- Ge3SnO8 (space group C2/m): DFT-PBEsol volume of the unit cell (24 atoms) 242.1 Å³
- C6H6BrN (space group P21/m): PET-OMAD-S+D3(BJ) (machine-learned potential) unit cell volume 294.8 Å³, number of atoms in the cell 28